Calculated properties

Formula & Symmetry & System & Functional & Remark & Result \\
\hline
Li$_{3}$Ba$_{2}$SrAsSb$_{2}$ & #38 & - & PBEsol & - & directionally averaged hole effective mass (harmonic mean) 0.231 m0 \\
Cs2Rb2AgAu3S2Se2 & P1 & - & PBEsol & doubtful: it relaxed to a cell whose proportions differ from the given one's by over 8% & directionally averaged hole effective mass (harmonic mean) 0.387 m0; ΔE$_{mix}$ vs. Amm2 CsRbAg$_{2}$SSe and Amm2 CsRbAu$_{2}$SSe -4.250 meV atom⁻¹ \\
Sr$_{3}$Ti$_{2}$O$_{7}$ & #44 & on the lattice of Ca3Ti2O7 & PBEsol & - & directionally averaged hole effective mass (harmonic mean) 1.336 m0 \\
ordered SnMgS$_{0.5}$Se$_{1.5}$ & #156 & - & r²SCAN & doubtful & directionally averaged hole effective mass (harmonic mean) 0.557 m0 \\
ordered AgSr$_{0.5}$Ca$_{0.5}$MgSiN$_{3}$ & #5 & - & r²SCAN & - & directionally averaged hole effective mass (harmonic mean) 1.510 m0 \\
Ba$_{2}$RhVO$_{6}$ & #225 & - & LDA & doubtful & directionally averaged hole effective mass (harmonic mean) 2.050 m0 \\
CsRb2ReO4 & I-42m & - & PBEsol & doubtful & directionally averaged hole effective mass (harmonic mean) 2.692 m0 \\
ordered RbIn$_{2}$I$_{0.5}$Cl$_{0.5}$Br$_{2}$ & #65 & - & r²SCAN & - & directionally averaged hole effective mass (harmonic mean) 0.524 m0; highest Γ-point phonon frequency of the simulation cell 134.7 1/cm \\
ordered YIn$_{1.5}$Ga$_{1.5}$N$_{4}$ & #156 & - & LDA & - & directionally averaged hole effective mass (harmonic mean) 0.349 m0 \\
Li$_{4}$AgCl$_{5}$ & #166 & - & PBEsol+D3 & - & directionally averaged hole effective mass (harmonic mean) 2.463 m0 \\
C$_{6}$H$_{7}$N$_{3}$O$_{3}$ & #14 & +1.6% biaxial strain in the (001) plane, other dimensions held & r²SCAN & doubtful & directionally averaged hole effective mass (harmonic mean) 5.875 m0 \\
BeMg$_{3}$Te$_{3}$S & #8 & - & vdW-DF3-opt2 & - & directionally averaged hole effective mass (harmonic mean) 0.451 m0 \\
ordered ZnS$_{0.6}$Se$_{0.4}$ & #160 & - & mBJ & - & directionally averaged hole effective mass (harmonic mean) 0.564 m0 \\
thallium hexachlorostannate & #225 & - & LDA & - & directionally averaged hole effective mass (harmonic mean) 0.811 m0 \\
Cu$_{2}$CdSiS$_{2}$TeSe & #1 & - & WC & doubtful & directionally averaged hole effective mass (harmonic mean) 0.742 m0 \\
Mg2Zn3Se5 & R3m & - & PBEsol & - & directionally averaged hole effective mass (harmonic mean) 0.338 m0 \\
BaAsH & #160 & - & r²SCAN & - & directionally averaged hole effective mass (harmonic mean) 0.326 m0 \\
Sn2Zn4SSe5 & Cm & - & r²SCAN & - & directionally averaged hole effective mass (harmonic mean) 0.845 m0 \\
NaBiTi2O6 & R3 & +2.4% biaxial strain in the (0001) plane & LDA & - & directionally averaged hole effective mass (harmonic mean) 7.690 m0 \\
Al$_{5}$P$_{2}$AsBi$_{2}$ & #5 & - & r2SCAN+SOC & - & directionally averaged hole effective mass (harmonic mean) 0.237 m0 \\
ordered Zr$_{0.75}$Ti$_{0.25}$O$_{2}$ & #121 & +1.6% biaxial strain in the (001) plane, other dimensions held & mBJ & doubtful & directionally averaged hole effective mass (harmonic mean) 2.056 m0 \\
Ge2BiGaTe5 & Cm & - & rev-vdW-DF2 & doubtful: the gap is so narrow that the bands may be inverted & directionally averaged hole effective mass (harmonic mean) 0.157 m0 \\
Gd3Rb2TlS6 & C2/m & - & PBEsol & - & directionally averaged hole effective mass (harmonic mean) 1.487 m0; modulus of rigidity (Hill average) 27.52 GPa; polycrystalline Young's modulus (Hill) 68.87 GPa; highest Γ-point phonon frequency of the simulation cell 260.8 1/cm; maximum local spin moment 6.924 μ_B; ΔE$_{mix}$ vs. R-3m GdTlS$_{2}$ and R-3m GdRbS$_{2}$ -2.971 meV atom⁻¹ \\
InGe$_{3}$O$_{6}$H$_{3}$ & #160 & - & PBEsol & doubtful & directionally averaged hole effective mass (harmonic mean) 1.701 m0 \\
SnHg$_{3}$S$_{4}$ & #215 & - & r²SCAN & - & directionally averaged hole effective mass (harmonic mean) 0.918 m0; C$_{11}$ 59.47 GPa; C$_{12}$ 48.34 GPa; C$_{44}$ -6.49 GPa \\
CsLi2RhCl6 & R-3 & - & r²SCAN & doubtful & directionally averaged hole effective mass (harmonic mean) 3.744 m0 \\
C$_{3}$Se$_{8}$ & #2 & at 1 GPa & PBEsol+D3 & - & directionally averaged hole effective mass (harmonic mean) 0.904 m0 \\
PbGe$_{2}$Br$_{6}$ & #12 & - & r²SCAN & doubtful & directionally averaged hole effective mass (harmonic mean) 4.705 m0 \\
BiScCl$_{6}$ & #148 & - & PBEsol & - & directionally averaged hole effective mass (harmonic mean) 1.624 m0; modulus of rigidity (Hill average) 15.15 GPa; polycrystalline Young's modulus (Hill) 36.95 GPa; C$_{11}$ 38.29 GPa; C$_{12}$ 6.65 GPa \\
PS$_{3}$F & #7 & +3.6% biaxial strain in the (100) plane & r2SCAN+D3(BJ) & - & directionally averaged hole effective mass (harmonic mean) 1.272 m0; strain-induced change in total energy 3.212 meV atom⁻¹; mean biaxial stress (tension positive) 0.688 GPa \\
AgZnAlS$_{3}$ & #8 & - & PBEsol & - & directionally averaged hole effective mass (harmonic mean) 1.154 m0; modulus of rigidity (Hill average) 25.63 GPa; polycrystalline Young's modulus (Hill) 69.03 GPa; Poisson's ratio (Voigt–Reuss–Hill average) 0.346; longitudinal sound speed in the polycrystalline material 5.186 km s⁻¹ \\
CdSn$_{3}$O$_{4}$ & #99 & - & r2SCAN+rVV10 & - & directionally averaged hole effective mass (harmonic mean) 0.854 m0 \\